With r²SCAN+rVV10, we obtain for C2H8Co2O8P2 (P21/c, No. 14) a B_0 of 53 GPa. With r2SCAN meta-GGA, we obtain for BaSrZn (P4/mmm) a Ba-site field-gradient asymmetry parameter of 0.00 and a Sr-site field-gradient asymmetry parameter of 0.00. Calculations on H2O (C2221, No. 20) with r²SCAN with spin–orbit coupling yield a spin splitting of the valence band of 0.00 meV and a SOC-induced conduction-band spin splitting of 0.00 meV. Calculations on Mg2ZrIn4 (I4/mmm) with r2SCAN meta-GGA yield an imaginary dielectric function ε_2 (interband only) at 3 eV of 15 and an imaginary dielectric function ε_2 (interband only) at 5 eV of 6.7. With r2SCAN meta-GGA, we obtain for InCuNi2 (I4/mmm, No. 139) a bare conduction-electron plasma energy E_p of 6.06 eV, a minimum unscreened ħω_p over polarizations of 5.18 eV, a lowest volume plasmon energy E_p of 12.76 eV, a plasmonic FOM (−Re ε/Im ε) at 633 nm of 0.43, an opaque-surface solar absorptance α_sol of 38 % and a visible transmittance T_vis at a film thickness of 10 nm of 34 %. With r²SCAN+rVV10, we obtain for amorphous Al27.2Sr16O56.8 (remark: a learned potential made the glass) a mass density of 3.546 g/cm³, a Young's modulus of 78.767 GPa, an average cation coordination number of 4.996, an avg. bond length of 2.164 Å and a formation energy per atom (E_form) of -3.247 eV/atom. Calculations on Cu2S (P21, No. 4) with r2SCAN meta-GGA yield an imaginary dielectric function ε_2 (interband only) at 3 eV of 8.6 and an imaginary dielectric function ε_2 (interband only) at 5 eV of 6.7. Calculations on Ta4C3P (R-3m) with DFT (PBEsol) yield a B_0 of 288 GPa. Calculations on Ir3La2Ca3O14 (C2/m, No. 12) with r2SCAN meta-GGA yield an occupation n_5d per La atom of 1.1, a centroid of the occupied La 5d PDOS (E_F = 0) of -3.07 eV, an occupation n_4f per La atom of 0.2, a centroid of the occupied La 4f PDOS (E_F = 0) of -1.86 eV, an occupation n_5d per Ir atom of 6.2 and a centroid of the occupied Ir 5d PDOS (E_F = 0) of -4.55 eV. Calculations on ordered Hf0.5Ti0.5Cu2In (P4/mmm, No. 123) with DFT (PBEsol) yield a frequency of the lowest Γ-point optical mode (negative values denote imaginary frequencies) of 54.69 cm-1, a basal-plane resistivity due to electron-phonon scattering at 300 K of 17.48 uOhm cm, a phonon-induced electrical resistivity in the c direction at 300 K of 16.54 uOhm cm, an e-ph coupling constant of 0.281 and a 300 K electron mean free path of 7.600 nm. With r2SCAN meta-GGA, we obtain for the (001) surface of PrMnSi (P4/nmm) (ending in Pr over Si) a WF of 2.6 eV. Calculations on ordered Sn0.3Si0.7 (I-4m2, No. 119) (-1% biaxial strain in the (001) plane) with DFT (PBEsol) yield a D(E) averaged from about 0.2 eV below to about 0.2 eV above E_F of 0.170 states/eV per atom, an E_strain of 1.799 meV/atom and a mean in-plane stress (negative in compression) of -1.104 GPa. With r²SCAN+rVV10, we obtain for YPm3Tl4S8 (R-3m, No. 166) an average electron effective mass of 1.10 mₑ. With r²SCAN+rVV10, we obtain for Ca2ZnBiSb (Cmc21) (at 300 K) a κ_lat (a axis) of 1.7 W m-1 K-1, a κ_lat (b axis) of 0.89 W m-1 K-1 and a lattice thermal conductivity along the c axis of 1.0 W m-1 K-1. With r²SCAN+U, we obtain for Fe4CoF15 (P21/m, No. 11) a heat of formation of -2.5 eV/atom. Calculations on the (10-1) facet of Sr3B2S6 (C2/c, No. 15) (S termination above Sr) with r2SCAN meta-GGA yield a surface relaxation Δz of the outer S atoms (relative to the slab center, outward positive) of 0.06 Å. Calculations on GaCuSiSe4 (I-4, No. 82) with r2SCAN meta-GGA yield a max. EO coefficient r_ij of 4.39 pm/V, a largest EO figure of merit n³r of 89.6 pm/V and a maximum electro-optic figure of merit n³r/ε (ε along the field) of 9.29 pm/V. With r²SCAN+U, we obtain for MnCu6O8 (Fm-3m, No. 225) a K/G of 4.32, a longitudinal sound velocity of 6.23 km s⁻¹, a transverse sound velocity of 2.62 km s⁻¹, an average elastic wave velocity v_m of 2.96 km s⁻¹, a θ_Debye of 382 K and a minimum lattice thermal conductivity of 1.2 W m-1 K-1. Calculations on the Ta(111)–1L SnS interface with r²SCAN+rVV10 (remark: the sheet didn't stay whole) yield an unrelaxed work of adhesion of 5.349 J m-2, a vertical separation d_z at the interface of 1.524 Å, a contact work function of 3.917 eV and a vacuum level with the sheet relative to that without it of 0.558 eV. Calculations on In4Zn2La3 (C2/m, No. 12) with r2SCAN meta-GGA yield a magnetization of 0.029 T and a degree of spin polarisation at the Fermi energy of 11 %. With DFT (PBEsol), we obtain for SnCeMg (I4/mmm, No. 139) (+3% biaxial strain in the (100) plane, other dimensions held) a calculated bandgap energy of 0.0 eV. With PBEsol+DMFT, we obtain for CuV2 (Fmmm, No. 69) a largest lasting magnetic moment of any d shell in the paramagnetic regime of 0.214 μB, a highest instantaneous on-site magnetic moment of the d electrons of 1.899 μB and a mass enhancement m*/m of 1.241. With r2SCAN meta-GGA, we obtain for a neutral missing copper atom in AlCuPt2 (Pmmm, No. 47) (32-atom cell, from the pure elements) an E_f of 0.9 eV. Calculations on the rhombohedral RbSmO2(0001)/monoclinic As2Te3(001) interface with r²SCAN+rVV10 with HSE06 band edges (remark: 4f levels left out) yield a ΔE_v (RbSmO2 relative to As2Te3) of -0.175 eV and a ΔE_c (RbSmO2 relative to As2Te3) of 4.04 eV.